Computed values

monoclinic Fe2(OH)3Br (Pm, #6) was studied in r2SCAN+rVV10, where its volume of the unit cell equals 105.8 Å³ and its number of formula units Z equals 1.
Within r2SCAN+rVV10, AgBiTe2 (R-3m) is found to have a volume of the unit cell (hexagonal axes) of 349.7 Å³ and a number of atoms in the cell of 12.
Within PBE+U, monoclinic V6PbO15 (Cm, #8) is found to have a volume of the unit cell of 570.2 Å³, a number of formula units Z of 2 and a volume per atom of 12.96 Å³.
Within HSEsol, triclinic Pb2Lu17Ta5O42 (P1, #1) is found to have a volume of the unit cell (66 atoms) of 830.9 Å³.
orthorhombic Rh2Sn (Pnma, #62) was studied in PET-OMAD-S (machine-learned potential), where its volume of the unit cell equals 185.4 Å³, its number of atoms in the cell equals 12 and its volume per atom equals 15.45 Å³.
CsCl-type RbCl was studied in PET-OMat-S+D3(BJ) (machine-learned potential), where its volume of the unit cell (2 atoms) equals 60.53 Å³.
Within r2SCAN+D4, KCN (Pmmn) is found to have a volume of the unit cell of 134.9 Å³ and a number of formula units Z of 2.
orthorhombic PrFe2Ga8 (Pbam, #55) was studied in DFT-r2SCAN, where its volume of the unit cell (44 atoms) equals 726.0 Å³.